Calculated properties

Formula; Symmetry; Theory; Total spin moment per formula unit [μB]
VPd12Bi3; P4/mmm; DFT-r2SCAN; 2.48